Computed values

Crystal  Symmetry  Method  Result
Hf2ZnSb3  No. 115  r2SCAN meta-GGA  modulus of elasticity in shear 55 GPa; Young's modulus 139 GPa
MgTiIrGa  F-43m  r2SCAN meta-GGA  modulus of elasticity in shear 63.3 GPa; Young's modulus 168 GPa; Poisson ratio (ν) 0.33; mass density 9.30 g/cm3; bulk modulus (K) 162 GPa; elastic anisotropy (universal index) 3.5